Simulation summary

According to r2SCAN, InZnPtSc in F4̄3m has an optical absorption per unit volume of a small spherical particle in water between 400 and 700 nm of 19 μm²/μm³ and an optical absorption per unit volume of a small spherical particle in water between 700 and 1350 nm of 3.3 μm²/μm³.
At the SOGGA11 level, Ga₂Zn₆Ag₃BO₁₂ in I222 (+1.5% biaxial strain in the (010) plane) shows a strain energy of 1.333 meV/atom and an average of the two in-plane principal stresses (tension taken as positive) of 1.265 GPa.
According to r2SCAN, In₄Sb₂S₉ in P3̄c1 has a cell volume per atom of 23 Å^3/atom.
According to r2SCAN, Ni2PtIn in I-4m2 has a cell volume per atom of 14 Å^3/atom.
At the r2SCAN level, Zn₂Ag₅F₁₂ in C2/m shows a mass density of 5.62 g/cc.
At the r²SCAN+rVV10 level, C₁₆H₁₅N₂O₃P in P1̄ shows an electron effective mass at 12° from the a axis of 3.0 m0 and an effective electron mass at 15° to the ab-plane normal of 14 m0.
According to r2SCAN, IrSc₃B₇ in Cmcm has a ρ × λ (worst axis) of 35.2 ×10⁻¹⁶ Ω m².
According to HSE06, Ca2ThH8 in Immm has a theoretical Eg (direct) of 3.30 eV, a theoretical band gap with SOC of 2.23 eV and a theoretical smallest direct gap including spin–orbit coupling (SOC) of 3.28 eV.